Simulation summary

| compound | space group | system | theory | remark | result |
|---|---|---|---|---|---|
| CdBaSbF | #129 | - | r2SCAN+rVV10 | - | electron effective mass 0.21 electron masses |
| β-Sr2SiO4 | P21/c | - | r2SCAN | - | band edge's slope at 300 K (valence edge at a fixed lattice) 0.83 meV/K; band edge's zero point shift (valence edge at a fixed lattice) 389 meV; band edge's shift at 300 K (valence edge at a fixed lattice) 537 meV |
| C₄H₅BrN₂S | #29 | - | r2SCAN+rVV10 | - | electrons per atom (filled shells, C 2p) 2.5; band centre from the valence band top (filled shells, C 2p) -5.92 eV; electrons per atom (filled shells, H 1s) 0.6; band centre from the valence band top (filled shells, H 1s) -6.86 eV; electrons per atom (filled shells, N 2p) 3.3; band centre from the valence band top (filled shells, N 2p) -6.86 eV |
| Y₂AsS | #166 | - | r2SCAN | - | resistivity at 300 K (a) 18 μΩ cm; resistivity at 300 K (c) 16 μΩ cm |
| Cs3La2YTe6 | C2/m | - | r2SCAN+rVV10 shifted to the HSE06 gap | - | calculated onset above band gap 0.59 eV; onset of direct absorption at 10 per μm 2.82 eV; direct absorption at 589 nm 0.00 per μm; efficiency of an ideal solar cell 0.5 μm thick by direct absorption 6.7 % |
| orthorhombic VPO₄ | #63 | temperature: 600 | Boltzmann equation in the hybrid HSE06 | without scattering by spins | mean lattice thermal conductivity at 600 K by the Boltzmann equation in HSE06 9.78 W/(m K); lattice thermal conductivity in its worst direction at 600 K by the Boltzmann equation in HSE06 8.78 W/(m K); ratio of the best direction's lattice thermal conductivity to the worst's at 600 K by the Boltzmann equation in HSE06 1.32 |
| UCeRb₂N₄ | #10 | - | r2SCAN | - | calculated least direct gap with spin-orbit coupling 1.15 eV |
| ordered Cd₀.₅Zn₀.₅Se | #115 | selenium-on-zinc antisite | HSE06 | further charges may be stable | transition level above valence band (+2/+1) 0.09 eV; transition level below conduction band (+2/+1) 1.75 eV; transition level above valence band (+1/0) 0.44 eV; transition level below conduction band (+1/0) 1.40 eV; transition level above valence band (0/-2) 1.62 eV; transition level below conduction band (0/-2) 0.22 eV |
| GeSeS | P21/c | - | G0W0 with the Bethe-Salpeter equation (from r2SCAN) | - | energy of the lowest direct exciton by G0W0 and the Bethe-Salpeter equation 2.97 eV; calculated binding energy of the exciton that the optical gap counts 0.64 eV |
| LaSbTe | #62 | - | r2SCAN+rVV10 | - | quadrupole coupling size (Sb) 540 MHz; highest NQR line (Sb) 160 MHz; field gradient Vzz (Te) 3.80 ×10²¹ V/m²; field gradient's asymmetry (Te) 0.86 |
| Bi₄Ir | #88 | - | r2SCAN+rVV10 | - | colour CIELAB (L*) 78; colour CIELAB (a*) 3; colour CIELAB (b*) -2; colour CIELAB (C*) 4 |
| ordered Ba₀.₆Sr₀.₄ | #11 | - | r2SCAN | - | energy above hull 29 meV/atom; cohesive energy 1.93 eV/atom; density 3.08 g/cm³ |
| AgLaSbF | #129 | uniaxial strain ε = -3% along [001] | HSE06 | - | calculated band gap 0.21 eV |
| enargite Cu₃AsS₄ | - | copper-on-arsenic antisite, under the most favorable growth conditions for the defect | r2SCAN with HSE06 band edges | further charges may be stable | formation energy with Fermi level in mid gap 0.95 eV |
| SrHf(PO4)2 | C2/c | - | r2SCAN | - | hole mass (along b) 3.3 m_e; hole mass (at 12° from the normal to the ab plane) 7.0 m_e; hole mass (at 12° from a) 23 m_e |
| Ga0.633Mn0.367Sb | F-43m | random alloy | r2SCAN+rVV10 | - | mean sizes of spin moments in atomic spheres (Mn) 4.06 μB; mean sizes of spin moments in atomic spheres (Sb) 0.09 μB |